Simulation summary

Mg3AlSc2Cd2 in Immm was studied in r2SCAN-L (remark: doubtful: the cell and its end members may not have kept one structure), where its energy of mixing from Mg2ScCd and Al2ScCd in the I4/mmm structure equals -28.71 meV/atom.